DFT results

1. Mg$_{3}$VO$_{4}$ (P2/c, no. 13): r2SCAN+U conventional cell volume 152.0 Å³, number of atoms in the cell 16
2. NbPtSe$_{2}$Te$_{2}$ (P2/m, no. 10): PBE+D3(BJ) unit-cell volume 140.0 Å³, number of atoms in the cell 6
3. Ni$_{2}$AlZr$_{2}$N$_{5}$ (I4/mmm, no. 139): r²SCAN unit cell volume (Z = 2) 206.6 Å³
4. monoclinic NaSbS$_{2}$ (C2/c, no. 15): r²SCAN unit-cell volume (16 atoms) 390.9 Å³
5. Th$_{3}$Pa$_{2}$Sb$_{4}$ (P6$_{3}$/mcm, no. 193): r2SCAN+rVV10 conventional cell volume (18 atoms) 499.3 Å³, volume per atom 27.74 Å³
6. BaAg$_{2}$Au (R3m, no. 160): r²SCAN unit-cell volume (hexagonal axes) 322.3 Å³, number of atoms in the cell 12
7. TaNb$_{5}$O$_{15}$ (P1, no. 1): MACE-MPA-0 (machine-learned potential) volume of the unit cell 284.1 Å³, number of atoms in the cell 21
8. BaSi$_{7}$P$_{10}$ (P1, no. 1): r²SCAN conventional cell volume 371.5 Å³, number of atoms in the cell 18, volume per atom 20.64 Å³